DFT results

At the r2SCAN level, Y2ScB6 (space group Pbam) shows an electronic density of states at the Fermi level N(EF) of 0.35 per eV per atom.

At the PET-OMat-S+D3(BJ) (machine-learned potential) level, GeBiTe3 (space group R-3, rhombohedral) (keeping the SiBiTe3 lattice) shows a minimum optical phonon frequency ω_min at the Γ point (imaginary modes negative) of 26.62 cm-1.

At the r2SCAN level, Ag5F7 (space group P-1, triclinic) shows an elastic constant C24 of -3.5 GPa, an elastic constant C25 of 5.5 GPa, an elastic constant C26 of -15.8 GPa, an elastic constant C34 of 1.3 GPa, an elastic constant C35 of 5.5 GPa and an elastic constant C36 of -6.4 GPa.

Experiment gives NbBr5 (phase not stated) a band gap of 2.0 eV. At the HSE06 level, NbBr5 (niobium pentabromide) (space group P-1, triclinic) shows a computed Eg (direct) of 2.50 eV, a computed band gap in the presence of spin-orbit coupling of 2.27 eV and a computed lowest direct energy gap with spin–orbit effects of 2.36 eV.

At the PBEsol, with independent particles level, SrPd2As2 (space group I4/mmm, tetragonal) (gap: HSE06, wavelength: 248, period: 100, width: 30, height: 150) shows a real part of the film's complex refractive index at 248 nm of 2.15 and an imaginary part of the film's refractive index at 248 nm of 1.57.

According to r2SCAN+U, Cu3Ru4O12 (space group Im-3, cubic) has a dNN(Cu–O) of 1.91 Å and a dNN(Ru–O) of 1.96 Å.

At the r2SCAN level, Ca6MgPd2 (space group Immm, orthorhombic) shows a computed Eg of 0.00 eV.

At the r2SCAN level, Na2NiSeS (space group Cmc21) shows a r2SCAN Eg w/o SOC of 0.81 eV.

At the r2SCAN level, Mg2Rh2In3 (space group C2/m, monoclinic) shows an average Mg Bader charge of 1.55 e, an average Rh Bader charge of -1.65 e and an average In Bader charge of 0.07 e.

According to r2SCAN, Ca2IrPd7Al2 (space group Pmmm, orthorhombic) has a B0 of 126 GPa.

According to r2SCAN and r2SCAN+rVV10, Ba3Sr3Bi2N2 (space group P63/mmc) has a highest infrared-active longitudinal optical mode frequency of 364 cm-1.

According to r2SCAN, Sr2PtSn2 (space group C2/m, monoclinic) has a reflection dip wavelength λ_dip of 640 nm and a dip reflectance of 42 %.

At the HSE06 level, ordered Cd0.5Zn0.5Te (space group Cm, monoclinic) shows a computed Eg of 1.73 eV.

According to r2SCAN+U, RbCaUBr6 (space group P-31c, trigonal) has an abs(CQ) for Ca of 0.019 MHz, a position of the highest-frequency peak in the calcium NQR spectrum of 0.004 MHz, a bromine electric field gradient (Vzz) of -7.18 ×10²¹ V/m², a η of the EFG at Br of 0.42, an abs(CQ) for Br of 53.6 MHz and a position of the highest-frequency peak in the bromine NQR spectrum of 27.6 MHz.

According to r2SCAN, La4NiSn (space group P21/m, monoclinic) has an average La Bader charge of 0.91 e, an average Ni Bader charge of -1.75 e and an average Sn Bader charge of -1.87 e.

At the r2SCAN level, Ti2WP2 (space group P4/mbm, tetragonal) shows a N(EF) with SOC of 0.51 per eV per atom and an atomization energy per atom with SOC of 5.65 eV per atom.